Computed values

3R-niobium diselenide (NbSe2) was studied in r²SCAN+rVV10, where its ΔE_hull equals 0.0 meV atom⁻¹, its E_coh equals 5.07 eV/atom, its total DOS at the Fermi energy equals 0.36 per eV per atom, its unenhanced Sommerfeld coefficient γ equals 2.58 mJ/(mol K²) and its mass per unit volume equals 6.17 g/cm3. Experimentally, NbSe2 (2H, P63/mmc) has a Sommerfeld coefficient of 18.51 mJ/(mol K²). Experimentally, NbSe2 (4H) has a density of 6.46 g/cm³. TaVSi4 (space group Cm, #8) was studied in PBEsol+DMFT, where its electronic specific heat coefficient equals 9.846 mJ/(mol K²). An atomically thin sheet of NbSnS2Se2 (space group C2/m, #12) (1-layer) was studied in PBEsol+DMFT, where its electronic specific heat coefficient equals 8.838 mJ/(mol K²). Ba2MoWO6 (space group Fm-3m, #225) was studied in PBEsol+DMFT, where its electronic specific heat coefficient equals 43.97 mJ/(mol K²).